Simulation summary

PdNiSn4 (P4/mmm) was studied in PBEsol, where its unit-cell volume (6 atoms) equals 126.1 Å³.

Within HSE06, RbSbF6 (rubidium hexafluoroantimonate) (Fm-3m) is found to have a unit-cell volume of 835.8 Å³ and a number of atoms in the cell of 32.

Within MACE-MPA-0 (machine-learned potential), SrMgB8 (Pmn21) is found to have a unit-cell volume (20 atoms) of 199.2 Å³ and a volume per atom of 9.960 Å³.

Within CHGNet 0.3.0+D3(BJ) (machine-learned potential), Cs2Ni2Cl3I3 (Cm) (remark: doubtful) is found to have a unit-cell volume (20 atoms) of 629.1 Å³.

Within LDA, matlockite-type BaFCl is found to have a unit-cell volume (Z = 2) of 130.4 Å³.

Within PBE, RuNi3N (C2/m) is found to have a unit-cell volume of 216.4 Å³ and a number of formula units Z of 4.

Within GAM, Cs2Se (Fm-3m) is found to have a unit-cell volume (12 atoms) of 651.4 Å³.

chalcopyrite CGSe was studied in PBEsol, where its unit-cell volume equals 347.4 Å³ and its number of formula units Z equals 4.

Co4GeAs3 (Pm) was studied in r²SCAN, where its unit-cell volume equals 104.0 Å³, its number of formula units Z equals 1 and its volume per atom equals 13.00 Å³.

Within r2SCAN+U, NiFe2F6 (C2/m) is found to have a unit-cell volume (Z = 2) of 208.4 Å³.

C6H6Cl2CuN4 (P-1) was studied in r2SCAN+rVV10, where its unit-cell volume (Z = 2) equals 445.4 Å³.

Mg4S2SeTe (P4mm) was studied in PET-MAD-S 1.6 (machine-learned potential), where its unit-cell volume equals 167.3 Å³ and its number of formula units Z equals 1.